DFT results

[hybrid DFT (HSE06)] monoclinic NbLi3O4 [P2/c, No. 13], C_O, Wyckoff position 4g (0.27, 0.39, 0.5) (remark: further charges may be stable): transition level ε(4+/2−) measured from the VBM = 3.11 eV, transition level ε(4+/2−) measured down from the CBM = 2.37 eV
[r²SCAN and r²SCAN+rVV10] trigonal MgBi4Te7 [P-3m1, No. 164]: largest ω_LO among the polar modes = 234 cm-1
[r²SCAN + SOC] rhombohedral RhAgSe2 [R-3m, No. 166], n-type conduction (remark: The undoped crystal's own electrons and holes change the coefficient by 10 μV/K or more up to 10¹⁹ per cm³ at 600 K and up to 10²⁰ at 900 K, and the second set's often at heavier doping and lower temperature too. Those values hang on the gap, and on giving electrons and holes the same relaxation time. r2SCAN usually makes a gap too narrow. HSE06 gives these bands a gap of 0.70 eV): (S²σ/τ)_max at T = 900 K subject to abs(S) ≥ 100 μV/K = 68 ×10¹⁰ W/(m K² s)
[DFT (r2SCAN)] SnPbGe4 [Imm2]: enthalpy of formation = 0.1 eV/atom